Simulation summary

We ran r2SCAN+rVV10 on the LaInO3(100) (Pnma)/BaTiO3(110) (P4mm) interface and found that its W_sep is 2.63 J/m², its shortest interatomic distance across the interface is 1.98 Å and its interface dipole is -0.186 eV.
When the HfTe2(0001) (P-3m1)/Cr3C(010) (Pnma) interface is calculated with r2SCAN+rVV10, the W_sep is 1.95 J/m², the shortest interatomic distance across the interface is 2.55 Å and the contact potential difference (CPD) is 0.0814 eV.
We ran r2SCAN+rVV10 on P6/mmm TaB2(0001) on P-62m Pd2Si(0001) and found that its W_sep is 4.58 J/m², its shortest interatomic distance across the interface is 2.69 Å and its contact potential difference (CPD) is 0.338 eV.
We ran r2SCAN+rVV10 on R-3m PdCoO2(0001) on P63/mcm Ti5Si3(10-10), fit 2 and found that its W_sep is 5.89 J/m², its shortest interatomic distance across the interface is 2.32 Å and its contact potential difference (CPD) is 0.811 eV.
We ran r2SCAN+rVV10 on the RbPrSe2(0001) (R-3m)/Ag2BaS2(0001) (P-3m1) interface and found that its W_sep is 0.620 J/m², its shortest interatomic distance across the interface is 2.49 Å and its interface dipole is -3.89 eV.
When the Ca3SiO(100) (Pnma)/BeS(110) (F-43m) interface is calculated with r2SCAN+rVV10, the W_sep is 0.559 J/m², the shortest interatomic distance across the interface is 2.78 Å and the interface dipole is -1.44 eV.
When Ru(0001) on Al2SiO5(001) (andalusite structure) is calculated with r2SCAN+rVV10 (remark: this method failed a lab check: a work of adhesion's change between two substrates), the W_sep is 1.09 J/m², the interfacial work of adhesion (bounded above by 2γ of the metal) is 1.09 J/m² and the Young contact angle θ_Y is 132 degrees.
We ran r2SCAN+rVV10 on the BaPd(111) (Cmcm)/Sb(0001) (R-3m) interface and found that its W_sep is 1.03 J/m², its shortest interatomic distance across the interface is 2.60 Å and its contact potential difference (CPD) is -1.57 eV.
We ran r2SCAN+rVV10 on P6/mmm ThIr5(0001) on R-3 ZnTiO3(0001) (remark: this method failed a lab check: work of separation) and found that its W_sep is 2.26 J/m².
When the Mo5Si3(100) (I4/mcm)/Sc2O3(100) (Ia-3) interface is calculated with r2SCAN+rVV10 (remark: this method failed a lab check: work of separation), the W_sep is 1.97 J/m².
We ran r2SCAN+rVV10 on P63/mmc Tm(0001) on P-3m1 La2O2S(0001) (remark: this method failed a lab check: work of separation) and found that its W_sep is 1.78 J/m².
We ran r2SCAN+rVV10 on Pbca HfO2(010) on R-3m Sr3P2O8(01-12) and found that its W_sep is 1.63 J/m² and its shortest interatomic distance across the interface is 2.19 Å.
We ran r2SCAN+rVV10 on P4/mmm TiAlN2(001) [rock salt (100)] on Fd-3m TiW(100) [bcc (100)] and found that its W_sep is 3.21 J/m², its shortest interatomic distance across the interface is 2.33 Å and its contact potential difference (CPD) is -2.25 eV.
When P63mc BeO(10-10) on P4/nmm PbBrF(001) is calculated with r2SCAN+rVV10, the W_sep is 0.474 J/m², the shortest interatomic distance across the interface is 2.58 Å and the interface dipole is 0.0137 eV.
When the PtSi(011) (Pnma)/MoSi2(001) (I4/mmm) interface, fit 2 is calculated with r2SCAN+rVV10, the W_sep is 2.34 J/m², the shortest interatomic distance across the interface is 2.25 Å and the contact potential difference (CPD) is 0.405 eV.
We ran r2SCAN+rVV10 on the CdF2(110) (Fm-3m)/Si(110) (Fd-3m) interface, fit 4 and found that its W_sep is 1.92 J/m², its shortest interatomic distance across the interface is 1.65 Å and its interface dipole is -1.23 eV.
We ran r2SCAN+rVV10 on I4/mmm Ba2ZnN2(001) on Pbca ZnSb(010) and found that its W_sep is 0.57 J/m², its shortest interatomic distance across the interface is 3.47 Å and its interface dipole is -1.93 eV.
We ran r2SCAN+rVV10 on I4/mcm Cr5B3(101) on Pm-3m ScPt(110) and found that its W_sep is 3.70 J/m², its shortest interatomic distance across the interface is 2.14 Å and its contact potential difference (CPD) is 1.23 eV.
We ran r2SCAN+rVV10 on the RbCl(100) (Fm-3m)/MgO(100) (Fm-3m) interface and found that its W_sep is 0.27 J/m², its shortest interatomic distance across the interface is 3.09 Å and its interface dipole is -0.18 eV.
We ran r2SCAN+rVV10 on VN(001) (rock salt structure) with a Rh(111) overlayer and found that its W_sep is 2.64 J/m², its interfacial work of adhesion (bounded above by 2γ of the metal) is 2.64 J/m², its Young contact angle θ_Y is 90.5 degrees and its separation between the metal and substrate slabs is 2.02 Å.
When the Ga2AsP(100) (P-4m2) [zincblende (110)]/CuGaS2(101) (I-42d) interface is calculated with r2SCAN+rVV10, the W_sep is 0.770 J/m², the shortest interatomic distance across the interface is 2.15 Å and the interface dipole is -0.347 eV.
We ran r2SCAN+rVV10 on Cmcm SnSe(010) on F-43m AlSb(110) and found that its W_sep is 0.423 J/m², its shortest interatomic distance across the interface is 2.46 Å and its interface dipole is -1.18 eV.
When the RbCaF3(100) (Pm-3m)/NaF(100) (Fm-3m) interface is calculated with r2SCAN+rVV10, the W_sep is 0.834 J/m², the shortest interatomic distance across the interface is 2.30 Å and the interface dipole is -0.221 eV.
When Pm-3n Nb3Au(100) on Pnma P2O5(100) is calculated with r2SCAN+rVV10 (remark: this method failed a lab check: work of separation), the W_sep is 0.40 J/m².
We ran r2SCAN+rVV10 on Pa-3 RuSe2(100) on F-43m LiAlGe(100) and found that its W_sep is 1.55 J/m², its shortest interatomic distance across the interface is 2.39 Å and its interface dipole is 0.50 eV.
We ran r2SCAN+rVV10 on P4/nmm WO3(001) on Fm-3m KF(100) and found that its W_sep is 0.13 J/m², its shortest interatomic distance across the interface is 3.07 Å and its interface dipole is 0.32 eV.
When the Pt(111) (Fm-3m)/Ba3MgNb2O9(0001) (P-3m1) interface is calculated with r2SCAN+rVV10 (remark: this method failed a lab check: work of separation), the W_sep is 1.27 J/m².
We ran r2SCAN+rVV10 on the Mo5Si3(110) (I4/mcm)/GaSe(0001) (P63/mmc) interface (remark: this method failed a lab check: work of separation) and found that its W_sep is 0.73 J/m².
We ran r2SCAN+rVV10 on Pnma Ca3SiO(100) on F-43m BAs(110) and found that its W_sep is 0.90 J/m² and its shortest interatomic distance across the interface is 2.83 Å.
We ran r2SCAN+rVV10 on R-3m Ti8C5(0001) on P21/c Ca3WO6(001) (remark: this method failed a lab check: work of separation) and found that its W_sep is 3.08 J/m².
We ran r2SCAN+rVV10 on the NiB(010) (Cmcm)/In2O3(110) (Ia-3) interface (remark: this method failed a lab check: work of separation) and found that its W_sep is 1.35 J/m².
When the SrIn2P2(0001) (P63/mmc)/MoTe2(0001) (P63/mmc) interface is calculated with r2SCAN+rVV10, the W_sep is 0.76 J/m², the shortest interatomic distance across the interface is 3.01 Å and the interface dipole is -0.05 eV.